DFT results

1. C18H24CdN10O6 [P-1]: r2SCAN+rVV10 energy above the ground-state hull 298 meV/atom, cohesive energy 4.59 eV/atom, density 1.81 g/cc
2. C15H15BrN2O3 [P-1, No. 2]: r2SCAN+rVV10 energy above the ground-state hull 231 meV/atom, cohesive energy 4.93 eV/atom, density 1.72 g/cc
3. NpPb3Tl2Se6 [C2/m, No. 12]: r2SCAN+rVV10 energy above the ground-state hull 18 meV/atom, cohesive energy 3.78 eV/atom, density 8.13 g/cc
4. PuNiHgO6 [C2/c, No. 15]: r2SCAN+U energy above the ground-state hull 180 meV/atom, density 8.00 g/cc
5. BiMg4RbSb2 [P4/mmm, No. 123]: r2SCAN+rVV10 energy above the ground-state hull 19 meV/atom, cohesive energy 2.57 eV/atom, density 4.20 g/cc, E_form (SOC) -0.534 eV/atom
6. CuHAsO4·H2O [P-1, No. 2]: r2SCAN+rVV10 energy above the ground-state hull 0.0 meV/atom, cohesive energy 3.96 eV/atom, density 3.73 g/cc; vs measured: density = 3.7 g/cm³ (geminite, single crystal, measured specific gravity)
7. IrNa3O4 [Cmmm, No. 65]: DFT (r2SCAN) energy above the ground-state hull 18 meV/atom, cohesive energy 4.16 eV/atom, density 5.84 g/cc, E_form (SOC) -1.459 eV/atom
8. Gd6PoO12 [R-3]: DFT (r2SCAN) energy above the ground-state hull 0.0 meV/atom, cohesive energy 6.36 eV/atom, density 8.08 g/cc, E_form (SOC) -3.147 eV/atom
9. Pb3RbCl7 [C2/m, No. 12]: r2SCAN+rVV10 energy above the ground-state hull 64 meV/atom, cohesive energy 3.33 eV/atom, density 4.90 g/cc, E_form (SOC) -1.484 eV/atom
10. ThRb2I4Cl2 [C2/m, No. 12]: r2SCAN+rVV10 energy above the ground-state hull 24 meV/atom, cohesive energy 3.70 eV/atom, density 4.50 g/cc, E_form (SOC) -1.868 eV/atom
11. Zn2CdMgTe4 [I-42m, No. 121]: r2SCAN+rVV10 energy above the ground-state hull 17 meV/atom, cohesive energy 2.70 eV/atom, density 5.22 g/cc, E_form (SOC) -0.628 eV/atom
12. C14H16N2O6Zn [P21/c, No. 14]: r2SCAN+rVV10 energy above the ground-state hull 144 meV/atom, cohesive energy 4.88 eV/atom, density 1.78 g/cc
13. PuMgBa2O6 [Fm-3m, No. 225]: r2SCAN+U energy above the ground-state hull 0.0 meV/atom, density 7.30 g/cc
14. CuCe2CsTeSe3 [Cmcm, No. 63]: r2SCAN+rVV10 energy above the ground-state hull 0.0 meV/atom, cohesive energy 4.71 eV/atom, density 5.67 g/cc, E_form (SOC) -1.681 eV/atom
15. AuCaBr4 [P21/c, No. 14]: r2SCAN+rVV10 energy above the ground-state hull 53 meV/atom, cohesive energy 3.17 eV/atom, density 5.17 g/cc, E_form (SOC) -1.165 eV/atom
16. C11H9Cl2N3O5 [P-1, No. 2]: r2SCAN+rVV10 energy above the ground-state hull 477 meV/atom, cohesive energy 4.75 eV/atom, density 1.75 g/cc
17. AmCs4O6 [R-3c, No. 167]: DFT (r2SCAN) energy above the ground-state hull 7 meV/atom, cohesive energy 3.78 eV/atom, density 5.47 g/cc, E_form (SOC) -1.881 eV/atom
18. VBiCaO5 [Pbca, No. 61]: DFT (r2SCAN) energy above the ground-state hull 0.0 meV/atom, cohesive energy 5.43 eV/atom, density 5.32 g/cc, E_form (SOC) -2.467 eV/atom
19. In2BaP2 [R-3m, No. 166]: r2SCAN+rVV10 energy above the ground-state hull 7 meV/atom, cohesive energy 3.69 eV/atom, density 5.13 g/cc
20. Tl2HgVCl6 [I4/m]: r2SCAN+U+rVV10 energy above the ground-state hull 59 meV/atom, density 5.66 g/cc, E_form (SOC) -1.125 eV/atom
21. MoCaSiO5 [C2/c, No. 15]: r2SCAN+U energy above the ground-state hull 18 meV/atom, density 4.17 g/cc
22. Ca5GeSb2 [Pnma, No. 62]: r2SCAN+rVV10 energy above the ground-state hull 0.0 meV/atom, cohesive energy 3.65 eV/atom, density 3.58 g/cc, E_form (SOC) -1.063 eV/atom
23. ilmenite MnCoO3: r2SCAN+U energy above the ground-state hull 0.0 meV/atom, density 5.55 g/cc
24. ReCuF6 [Cc, No. 9]: DFT (r2SCAN) energy above the ground-state hull 0.0 meV/atom, cohesive energy 4.23 eV/atom, density 6.02 g/cc, E_form (SOC) -2.130 eV/atom
25. Zn2NaCs3H8 [P-3m1, No. 164]: DFT (r2SCAN) energy above the ground-state hull 6 meV/atom, cohesive energy 2.08 eV/atom, density 3.48 g/cc
26. Hg2TlKCl8 [P-1, No. 2]: r2SCAN+rVV10 energy above the ground-state hull 40 meV/atom, cohesive energy 2.37 eV/atom, density 4.53 g/cc, E_form (SOC) -1.085 eV/atom
27. SiTe2 [Ibam]: r2SCAN+rVV10 energy above the ground-state hull 32 meV/atom, cohesive energy 3.33 eV/atom, density 4.54 g/cc, E_form (SOC) -0.043 eV/atom; vs measured: SiTe2 (CdI2 type, P-3m1): density = 4.39 g/cm³ (pycnometry)
28. MnNaKBr4 [P21/m, No. 11]: r2SCAN+U+rVV10 energy above the ground-state hull 64 meV/atom, density 3.35 g/cc
29. Ba4Ta2O9 [P-3c1]: DFT (r2SCAN) energy above the ground-state hull 85 meV/atom, cohesive energy 6.46 eV/atom, density 6.76 g/cc, E_form (SOC) -3.146 eV/atom
30. Ti2Mn3Co3O16 [Cm, No. 8]: r2SCAN+U energy above the ground-state hull 117 meV/atom, density 4.71 g/cc
31. CuBa2O3 [Immm, No. 71]: DFT (r2SCAN) energy above the ground-state hull 0.0 meV/atom, cohesive energy 4.94 eV/atom, density 6.28 g/cc
32. NiNa2F4 [Pbca, No. 61]: r2SCAN+U energy above the ground-state hull 15 meV/atom, density 3.49 g/cc